Calculated properties

According to r2SCAN, trigonal Nb3VC2As2 (P3m1, trigonal) (remark: metallic, and in good metals electrons carry most of the heat) has a K/G of 1.66, a longitudinal wave velocity of 7.12 km/s, a transverse sound velocity of 4.12 km/s, a mean sound velocity vm of 4.57 km/s, a Debye temperature of 568 K and a minimum phonon thermal conductivity of 1.5 W/m·K.